Simulation summary

Ba2GeTe2S2 in P2_1/m, CB electrons / r2SCAN with spin–orbit coupling (remark: The undoped crystal's own electrons and holes change the coefficient by 10 μV/K or more up to 10¹⁸ per cm³ at 900 K, and the second set's often at heavier doping and lower temperature too. Those values hang on the gap, and on giving electrons and holes the same relaxation time. r2SCAN usually makes a gap too narrow. HSE06 gives these bands a gap of 1.49 eV) / highest power factor over relaxation time (with a coefficient of at least 100 microvolt per K, 300 K) 6.5 ×10¹⁰ W/(m K² s)
SnMnNa2I6 in R3 / PET-OMat-S (machine-learned potential) (remark: without LO-TO splitting) / highest zone-center phonon frequency 136 cm-1
tetragonal SnO, V(O)-mediated S(O) diffusion, q=0 / hybrid DFT (HSE06) (remark: The lowest form's or the saddle's largest moves, in the smaller cell and then in HSE06, add up to over 0.8 Å, so HSE06's value is less sure) / migration barrier (within the (0 0 1) plane) 1.32 eV / top of the highest hop in which the guest moves 0.90 eV
SnIn2Ag in P4/mmm / DFT (r2SCAN) / field gradient Vzz (Ag) 0.20 ×10²¹ V/m² / field gradient's asymmetry (Ag) 0.00 / field gradient Vzz (In) 0.78 ×10²¹ V/m² / field gradient's asymmetry (In) 0.00 / quadrupole coupling size (In) 14.5 MHz / highest NQR line (In) 2.42 MHz
AlBaRbH6 in F-43m / r2SCAN shifted to the HSE06 gap / refractive index at long wavelengths 1.86 / electronic permittivity 3.46 / refractive index at 589 nm 1.91 / Abbe number 23 / onset of direct absorption at 1 per μm 4.83 eV / calculated onset above band gap 0.88 eV
NiGeSe3 in C2/m / r2SCAN+rVV10 / mean on site force constant (Ni) 167 N/m / mean on site force constant (Ge) 214 N/m / mean on site force constant (Se) 142 N/m
InAgS2 in R3m / DFT (r2SCAN) / band centre from the valence band top (filled shells, S 3p) -2.51 eV
TlFe2S2 in Cmcm, (150) surface, ending in S over TlFe2 / DFT (r2SCAN) / work function 4.05 eV
ZrSi2-type HfSi2 / r2SCAN+D3(BJ) / density of states within about 0.4 eV of the Fermi level 0.252 states/eV per atom
FeAsP in P2_1/c / DFT (r2SCAN) / elastic constant (C44) 185 GPa / elastic constant (C55) 180 GPa / elastic constant (C66) 98.7 GPa / elastic constant (C15) -1.2 GPa / elastic constant (C25) 0.4 GPa / elastic constant (C35) -0.2 GPa
amorphous C:H (5 at.% H, 2.440 g/cc) / r2SCAN+rVV10 (remark: a learned potential made the glass) / harmonic heat capacity (500 K) 1.29 J/(g K) / harmonic heat capacity (600 K) 1.47 J/(g K)
Rh2BaGe2 in I4/mmm / DFT (r2SCAN) / formation energy -0.82 eV/atom
GaTiV2O6 in R3 / r2SCAN+U / bulk modulus 208 GPa
Hf4CN in I4_1md / r2SCAN+rVV10 / volume 15.7 Å³/atom
BiAuLa in P6_3/mmc / r2SCAN+rVV10 (remark: metallic, and in good metals electrons carry most of the heat) / bulk over shear modulus 2.08 / longitudinal sound speed 3.19 km/s / transverse sound speed 1.73 km/s / mean sound speed 1.93 km/s / Debye temperature 189 K / minimum lattice thermal conductivity 0.40 W/(m K)
AgMgLa in P-62m / DFT (r2SCAN) / formation energy -0.27 eV/atom